Computed values

formula; symmetry; case; theory; remark; result; lab value
tetragonal LaHfIr2Zn; I-4m2; -; r2SCAN; -; "bare plasma frequency ωpl 3.64 eV; √⟨v_F²⟩ 4.57 ×10⁵ m/s; ρλ 18.2 ×10⁻¹⁶ Ω m²; minimum plasma energy ħω_p 3.57 eV; largest intraband plasma frequency 3.76 eV; product of resistivity and electron mean free path along the most favourable axis 17.2 ×10⁻¹⁶ Ω m²"; -
MnPt; P4/mmm; -; r2SCAN; -; "elastic tensor component C11 310 GPa; elastic tensor component C12 78.5 GPa; elastic tensor component C13 146 GPa; elastic tensor component C33 280 GPa; elastic tensor component C44 122 GPa; elastic tensor component C66 74.3 GPa"; -
monoclinic V2WO8; Cm; nitrogen replacing oxygen (N_{O}), position 2a, x/a = 0.9, y/b = 0, z/c = 0.11; r²SCAN with HSE06 band edges; -; "trap level Et − Ev (0/1-) 1.74 eV; trap depth Ec − Et (0/1-) 0.92 eV"; -
orthorhombic CuZr6N4; Cmcm; -; r2SCAN; -; "Im ε_inter at ħω = 0.5 eV 68; Im ε_inter at ħω = 0.75 eV 45; Im ε_inter at ħω = 1 eV 34; Im ε_inter at ħω = 1.25 eV 29; Im ε_inter at ħω = 1.5 eV 27; Im ε_inter at ħω = 2 eV 17"; -
monoclinic BaYb2Si3O10; P21/m; -; r2SCAN; -; "Ba 5p electron count per atom (filled states) 5.9; occupied Ba 5p band center relative to the valence band maximum -10.60 eV; Yb 5d electron count per atom (filled states) 1.2; occupied Yb 5d band center relative to the valence band maximum -3.26 eV; Yb 4f electron count per atom (filled states) 13; occupied Yb 4f band center relative to the valence band maximum -1.29 eV"; -
tetragonal Cd2MnTe3; I-4m2; -; r2SCAN; -; magnetic moment 0.00 Bohr magnetons per atom; -
monoclinic PbHg3Te4; Cm; -; PET-MAD-S 1.6 (machine-learned potential); doubtful: a label or description may not fit the structure that was computed; formation energy -0.21 eV per atom; -
tetragonal MgHg2Cd2Se5; I-4m2; hole-type charge carriers; r²SCAN with spin–orbit coupling; The undoped crystal's own electrons and holes change the coefficient by 10 μV/K or more up to 10¹⁸ per cm³ at 600 K and up to 10¹⁹ at 900 K, and the second set's often at heavier doping and lower temperature too. Those values, of which some even have their sign reversed, hang on the gap, and on giving electrons and holes the same relaxation time. r2SCAN usually makes a gap too narrow. HSE06 gives these bands a gap of 0.87 eV; "absolute Seebeck coefficient S(T = 300 K) at doping level N = 1e+18 cm⁻³ 507 uV/K; absolute Seebeck coefficient S(T = 300 K) at doping level N = 1e+19 cm⁻³ 316 uV/K; absolute Seebeck coefficient S(T = 300 K) at doping level N = 1e+20 cm⁻³ 154 uV/K; absolute Seebeck coefficient S(T = 300 K) at doping level N = 1e+21 cm⁻³ 39 uV/K"; -
orthorhombic K3SbS4; -; -; r²SCAN+rVV10; -; "K phonon band center 112 cm⁻¹; Sb phonon band center 161 cm⁻¹; S phonon band center 207 cm⁻¹"; -
TiO2 (112) [I41/amd] grown on SrMoO4 (001) [I41/a]; -; -; r²SCAN+rVV10; -; "interfacial work of separation 1.31 J m-2; smallest cross-interface atomic separation 2.19 Å; dipole-induced potential shift at the interface 1.43 eV"; -
β-cristobalite-type GeO2; I-42d; -; B3PW91; -; calculated band-gap energy 6.02 eV; GeO2 (rutile, P42/mnm): band gap 4.68 eV
rhombohedral In3VO6; R-3; start: r²SCAN+U; spin-polarised G₀W₀@r²SCAN+U; -; lowest empty d level relative to the conduction band minimum (G0W0 on top of r²SCAN+U) 1.34 eV; -
Rb2PtCl6; Fm-3m; interstitial Pt; r²SCAN+rVV10 with HSE06 band edges; further charges may be stable; "trap level Et − Ev (4+/2+) 0.16 eV; trap depth Ec − Et (4+/2+) 3.00 eV; trap level Et − Ev (2+/1+) 1.45 eV; trap depth Ec − Et (2+/1+) 1.71 eV; trap level Et − Ev (1+/0) 1.71 eV; trap depth Ec − Et (1+/0) 1.44 eV"; -
orthorhombic SiP2; Pbam; nitrogen replacing phosphorus (N_{P}), 4h site at (0.04, 0.88, 0.5), under the most favorable growth conditions for the defect; r²SCAN+rVV10 with HSE06 band edges; -; formation energy for EF in the middle of the band gap 1.14 eV; -
BaZrF6; Cmme; +3% biaxial strain in the (001) plane, other dimensions held; mBEEF; -; "energy relative to the unstrained structure 13.13 meV atom⁻¹; ⟨σ∥⟩ (tension positive) 4.673 GPa"; -
tetragonal YTa2Fe2; I4/mmm; -; r2SCAN; metallic, and in good metals electrons carry most of the heat; "bulk-to-shear modulus ratio 2.31; longitudinal sound velocity vL 4.31 km/s; sound velocity vT (shear mode) 2.26 km/s; average elastic wave velocity vm 2.53 km/s; characteristic Debye temperature Θ 288 K; minimum lattice thermal conductivity 0.72 W m-1 K-1"; -
La6PtSe3S2; C2/m; -; r²SCAN+rVV10; -; "elastic tensor component C11 143 GPa; elastic tensor component C12 36.6 GPa; elastic tensor component C13 41.8 GPa; elastic tensor component C22 125 GPa; elastic tensor component C23 72.9 GPa; elastic tensor component C33 115 GPa"; -
tetragonal V4MnGa; P4/mmm; -; r2SCAN; -; worst-axis resistivity scaling figure of merit ρ0 × λ 39.2 ×10⁻¹⁶ Ω m²; -
tetragonal Al3CrZr24N32(0 0 1) surface; I4/mmm; -; r2SCAN; -; surface energy per unit area 1.42 J m-2; -
Ge/Si0.6875Ge0.3125 interface, coherently strained to (110)-oriented Si0.1875Ge0.8125; -; -; HSE06 with spin–orbit coupling; -; "conduction-band edge of Si0.6875Ge0.3125 above that of Ge -0.252 eV; valence-band edge of Ge above that of Si0.6875Ge0.3125 0.500 eV; calculated Eg(Ge) 0.662 eV; calculated Eg(Si0.6875Ge0.3125) 0.910 eV"; -
PdCu3 (110) [Pm-3m] grown on NaI (110) [Fm-3m]; -; -; r²SCAN+rVV10; -; "smallest cross-interface atomic separation 2.66 Å; dipole-induced potential shift at the interface 0.82 eV"; -
B20 RuGe; -; -; LDA; -; softest optical mode frequency at q = 0 (negative if unstable) 118.3 cm⁻¹; -
rhombohedral Ba2N(0001) surface; R-3m; top layer Ba, then N; r²SCAN+rVV10; -; "cleavage energy Ecl 48.1 meV Å⁻²; direction-averaged surface stress (tensile positive) 0.2 N/m"; -
cubic Ba2HoSbO6; Fm-3m; -; r²SCAN shifted to the HSE06 gap; 4f levels left out; "refractive index n (λ → ∞) 1.93; electronic dielectric constant 3.73; refractive index at 589 nm 1.96; constringence 47; absorption threshold for vertical transitions at α = 1 μm⁻¹ 6.15 eV; calculated absorption onset relative to the band gap 0.54 eV"; -
rhombohedral Mg3As2Te2Se4; R-3m; -; r²SCAN+rVV10; -; volume per atom 23.4 Å^3/atom; -
orthorhombic NaAuSn; Pnma; -; r2SCAN; metallic, and in good metals electrons carry most of the heat; "bulk-to-shear modulus ratio 2.67; longitudinal sound velocity vL 3.08 km/s; sound velocity vT (shear mode) 1.54 km/s; average elastic wave velocity vm 1.73 km/s; characteristic Debye temperature Θ 180 K; minimum lattice thermal conductivity 0.42 W m-1 K-1"; -
Pd2CuSn; P4/mmm; -; r2SCAN; -; "ratio of the second-largest to the largest principal plasma energy 0.72; solar absorptance αs (flat surface) 36 %; visible light transmission (VLT) at 10 nm film thickness 28 %; LSPR quality factor −ε′/ε″ (λ = 633 nm) 0.36; reflectivity at 633 nm 61 %; ΔR between polarizations at 633 nm 12 points"; -
ZrGa2Al6; C2/m; -; r2SCAN; -; volume per atom 16.9 Å^3/atom; -
hexagonal Zr5Sb3P; P63/mcm; -; r2SCAN; -; density of states at the Fermi energy including spin-orbit interaction 0.65 per eV per atom; -
triclinic MnAm(SeO3)2Cl; P-1; -; r²SCAN+U; -; "unsigned on-site spin magnetic moment (Mn, w/ SOC) 4.24 Bohr magnetons; unsigned on-site spin magnetic moment (Am, w/ SOC) 5.30 Bohr magnetons; net spin magnetic moment including spin–orbit interaction 10.83 μB per formula unit"; -
orthorhombic NbRhZn; Imm2; -; r2SCAN; -; average interband contribution to Im(ε) in the 800–2500 nm range 34; -
inverse spinel NiGa2O4; Imma; -; r²SCAN+U; -; "vibrational free energy F_vib at T = 50 K 71 meV atom⁻¹; vibrational free energy F_vib at T = 100 K 70 meV atom⁻¹; vibrational free energy F_vib at T = 200 K 63 meV atom⁻¹; vibrational free energy F_vib at T = 298 K 50 meV atom⁻¹; vibrational free energy F_vib at T = 600 K -27 meV atom⁻¹; vibrational free energy F_vib at T = 1000 K -183 meV atom⁻¹"; -